Simulation summary

HfTa8Pt8AuAl9 in P31m; DFT-r2SCAN; net moment 0.00 μB per atom